DFT results

Q: What does r2SCAN+rVV10 fit to orders give for tetragonal MnS [P4/nmm]?
A: The magnon bandwidth from energy mapping is 152 meV, the Weiss constant from a fit to ordered spin states is -2690 K and the magnon velocity from energy mapping is 41.1 km s⁻¹.
In experiments on MnS (fcc Mn sublattice, Fm-3m), the Curie-Weiss temperature is -528 K.